Calculated properties

Formula, Functional, Remark, S_vib(300 K) [k_B per atom], Zero-point vibrational energy [meV/atom]
"non-crystalline Fe-B-P-Si-Cu-C (7.8 at.% B, 3.8 at.% P, 2.8 at.% Si, 0.7 at.% Cu and 0.2 at.% C, balance Fe)", r²SCAN, a learned potential made the glass, 3.22, 43.3
"ZrON glass (38 at.% Zr, 34.1 at.% O and 27.9 at.% N)", r²SCAN+rVV10, a learned potential made the glass, 2.27, 68.2
"non-crystalline Fe-Hf-Co-Si (20 at.% Hf, 9 at.% Co and 6 at.% Si, balance Fe)", r²SCAN, a learned potential made the glass, 3.80, 34.8
"Se-Sb-Ge-S glass (28 at.% Sb, 10 at.% Ge and 10 at.% S, balance Se)", r²SCAN+rVV10, a learned potential made the glass, 5.05, 25.9